DFT results

BaGeSi in P2₁3
functional: r²SCAN
energy above hull: 46 meV/atom
cohesive energy: 4.03 eV/atom
density: 4.94 g/cm³